Simulation summary

YAg3Co4O12 (Im-3) by r²SCAN + SOC => valence spin splitting 0.00 meV, valence spin splitting coefficient α 0.00 eV Å, conduction spin splitting 0.00 meV, conduction spin splitting coefficient α 0.00 eV Å
magnesium iridium copper germanide (Mg4IrCuGe2) (P-6m2, no. 187) by r²SCAN => density of states within about 0.2 eV of the Fermi level 0.220 states/eV per atom
strontium iridium tantalum oxide (Sr2IrTaO6) (C2/m, no. 12) by r²SCAN => electronic permittivity 5.72, ionic permittivity 13.6, refractive index 2.39, birefringence 0.015, reflectance below the gap 0.168, electronic polarisability 18.4 Å³ per formula unit
MgSnP2 (I-42d) by PBEsol, with the gap widened to HSE06's => electronic permittivity with the gap widened to HSE06's 7.9, static permittivity with the gap widened to HSE06's 10.5
titanium disilicide (111) [Fddd] with a cubic MgAu(110) overlayer by r²SCAN+rVV10 => work of separation 1.62 J/m², shortest distance across 2.40 Å, contact potential -0.433 eV
KPb5AlO12 (C2/m) by r²SCAN => theoretical band gap 0.9 eV
Ba2Sc2P2O (I4/mmm, no. 139) by r²SCAN (remark: without LO-TO splitting) => top optical phonon 502 cm-1
vanadium molybdenum boride (V3MoB4) (Pmm2, no. 25) by r²SCAN => interband ε2 (0.5 eV) 46, interband ε2 (0.75 eV) 33, interband ε2 (1 eV) 32, interband ε2 (1.25 eV) 36, interband ε2 (1.5 eV) 30, interband ε2 (2 eV) 22